Simulation summary

When PtKIO6 (P312, no. 149) is calculated with r2SCAN meta-GGA, the avg. on-site spring constant k of K is 39 N/m, the avg. on-site spring constant k of Pt is 714 N/m, the avg. on-site spring constant k of I is 776 N/m and the avg. on-site spring constant k of O is 239 N/m. When holes in NH4BPO4F (P213) is calculated with HSE06 + SOC (remark: The holes are so heavy that they may hop rather than move in bands, which the calculation assumes), the maximum PF/τ at 300 K is 4.6 ×10¹⁰ W/(m K² s), the maximum PF/τ at 600 K is 3.7 ×10¹⁰ W/(m K² s) and the maximum PF/τ at 900 K is 3.1 ×10¹⁰ W/(m K² s). When WCo2Ni (I4/mmm) is calculated with r2SCAN meta-GGA, the electronic DOS at the Fermi energy is 0.67 per eV per atom. When ordered Cd0.25Hg0.75Se (I-42m, no. 121) is calculated with HSE06 hybrid DFT, the formation enthalpy is -0.42 eV per atom.